Calculated properties

| Formula | Symmetry | Functional | Result |
|---|---|---|---|
| orthorhombic Ir5Sc | Cmmm | r2SCAN | principal EFG component Vzz at the Sc site 0.35 ×10²¹ V/m²; EFG asymmetry (Sc) 0.47; magnitude of e²qQ/h at the Sc site 1.89 MHz; position of the highest-frequency peak in the scandium NQR spectrum 0.395 MHz |
| HfTaMo14 | Cmmm | r2SCAN | principal EFG component Vzz at the Hf site -1.64 ×10²¹ V/m²; EFG asymmetry (Hf) 0.72; magnitude of e²qQ/h at the Hf site 134 MHz; position of the highest-frequency peak in the hafnium NQR spectrum 27.1 MHz; principal EFG component Vzz at the Ta site -2.36 ×10²¹ V/m²; EFG asymmetry (Ta) 0.06 |
| monoclinic GaAu3Sr3 | C2/m | r2SCAN | principal EFG component Vzz at the Ga site 5.91 ×10²¹ V/m²; EFG asymmetry (Ga) 0.24; magnitude of e²qQ/h at the Ga site 24.5 MHz; position of the highest-frequency peak in the gallium NQR spectrum 12.3 MHz |
| monoclinic Zn3NaCsO4 | Cm | r2SCAN | principal EFG component Vzz at the Cs site -5.55 ×10²¹ V/m²; EFG asymmetry (Cs) 0.43; magnitude of e²qQ/h at the Cs site 0.460 MHz; position of the highest-frequency peak in the cesium NQR spectrum 0.097 MHz; principal EFG component Vzz at the Na site 2.33 ×10²¹ V/m²; EFG asymmetry (Na) 0.21 |
| monoclinic Ti3Zn2O8 | C2/m | r2SCAN | principal EFG component Vzz at the Zn site 3.75 ×10²¹ V/m²; EFG asymmetry (Zn) 0.19; magnitude of e²qQ/h at the Zn site 11.0 MHz; position of the highest-frequency peak in the zinc NQR spectrum 3.29 MHz |
| trigonal HfPaAcS6 | P-31c | r2SCAN+rVV10 | principal EFG component Vzz at the Ac site 0.99 ×10²¹ V/m²; EFG asymmetry (Ac) 0.00; principal EFG component Vzz at the Pa site 0.91 ×10²¹ V/m²; EFG asymmetry (Pa) 0.00; principal EFG component Vzz at the Hf site -4.61 ×10²¹ V/m²; EFG asymmetry (Hf) 0.00 |
| monoclinic TaGa11La6O28 | C2 | r2SCAN | principal EFG component Vzz at the Ta site -12.8 ×10²¹ V/m²; EFG asymmetry (Ta) 0.18; magnitude of e²qQ/h at the Ta site 981 MHz; position of the highest-frequency peak in the tantalum NQR spectrum 210 MHz |
| CsAg2LaCl6 | C2/c | r2SCAN+rVV10 | principal EFG component Vzz at the Cs site -5.81 ×10²¹ V/m²; EFG asymmetry (Cs) 0.63; magnitude of e²qQ/h at the Cs site 0.482 MHz; position of the highest-frequency peak in the cesium NQR spectrum 0.099 MHz; principal EFG component Vzz at the Ag site 9.03 ×10²¹ V/m²; EFG asymmetry (Ag) 0.38 |